| Compound | Space group | Theory | Remark | Result |
|---|---|---|---|---|
| rhombohedral MoMn4Fe3 | R-3m, #166 | DFT (r2SCAN) | - | D_calc 7.43 g cm⁻³; formation energy with respect to competing phases 178 meV atom⁻¹; atomisation energy per atom 3.89 eV atom⁻¹; DOS(EF) 0.55 per eV per atom |
| orthorhombic ordered Sr0.5Ca0.5RhIn4 | Pmm2, #25 | DFT (r2SCAN) | - | D_calc 7.334 g cm⁻³; average nearest-neighbor distance ⟨dNN⟩ 2.814 Å; unit-cell parameter a 4.318 Å; lattice parameter b 8.679 Å; c-axis lattice parameter 7.564 Å; average distance from the Rh site to its 9 nearest neighbors 2.827 Å |
| tetragonal Sr2CuO4 | I4/mmm, #139 | DFT (r2SCAN) | - | D_calc 5.54 g cm⁻³; formation energy with respect to competing phases 33 meV atom⁻¹; atomisation energy per atom 4.71 eV atom⁻¹ |
| tetragonal SrMg4Ge2 | P4_2/mnm, #136 | DFT (r2SCAN) | - | D_calc 3.41 g cm⁻³; formation energy with respect to competing phases 34 meV atom⁻¹; atomisation energy per atom 2.73 eV atom⁻¹; DOS(EF) 0.33 per eV per atom |
| rhombohedral Nb5Al2C3 | R-3m, #166 | r²SCAN+rVV10 | - | D_calc 6.67 g cm⁻³; formation energy with respect to competing phases 0 meV atom⁻¹; atomisation energy per atom 7.08 eV atom⁻¹; DOS(EF) 0.28 per eV per atom |
| Mg2InC | P-3 | DFT (r2SCAN) | - | D_calc 3.44 g cm⁻³; formation energy with respect to competing phases 84 meV atom⁻¹; atomisation energy per atom 3.37 eV atom⁻¹; DOS(EF) 0.35 per eV per atom |
| Cu3Au-type ZrPt3 | - | r²SCAN+rVV10 | - | D_calc 17.45 g cm⁻³; formation energy with respect to competing phases 13 meV atom⁻¹; atomisation energy per atom 7.19 eV atom⁻¹; DOS(EF) 0.106 per eV per atom |
| monoclinic ordered SnTe0.25S0.75 | Pm, #6 | optB88-vdW | - | D_calc 5.22 g cm⁻³; formation energy with respect to competing phases 37 meV atom⁻¹ |
| AlLaOxNy glass (Al:La = 75:25, O:N = 89:11) | - | r²SCAN+rVV10 | a learned potential made the glass | material density 4.179 g cm⁻³; Young's modulus (Y) 125.942 GPa; mean cation coordination number 4.963; average distance between bonded atoms 2.061 Å; formation energy E_f -3.146 eV atom⁻¹ |
| orthorhombic Re2Mn3Be | Cmcm, #63 | DFT (r2SCAN) | - | D_calc 12.60 g cm⁻³; formation energy with respect to competing phases 149 meV atom⁻¹; atomisation energy per atom 4.76 eV atom⁻¹; DOS(EF) 0.84 per eV per atom |
| spinel sodium wolframate | - | DFT (r2SCAN) | - | D_calc 5.20 g cm⁻³; formation energy with respect to competing phases -78 meV atom⁻¹; atomisation energy per atom 5.41 eV atom⁻¹ |
| SiAlZrOxNy glass (Si:Al:Zr = 65:21:14, O:N = 49:51) | - | r²SCAN+rVV10 | a learned potential made the glass | material density 3.36 g cm⁻³ |
| tetragonal Mg2GeTe4 | I-42m, #121 | DFT (r2SCAN) | - | D_calc 4.25 g cm⁻³; formation energy with respect to competing phases 40 meV atom⁻¹; atomisation energy per atom 2.92 eV atom⁻¹ |
| orthorhombic NaNb3O6 | Immm, #71 | DFT (r2SCAN) | - | D_calc 5.53 g cm⁻³; atomisation energy per atom 6.45 eV atom⁻¹; DOS(EF) 0.105 per eV per atom |
| Cu2ZnSnO4 | P21 | r²SCAN+rVV10 | - | D_calc 6.34 g cm⁻³; formation energy with respect to competing phases 68 meV atom⁻¹; atomisation energy per atom 4.38 eV atom⁻¹ |
| trigonal AgCrIrO6 | P-31c, #163 | DFT (r2SCAN) | - | D_calc 7.27 g cm⁻³ |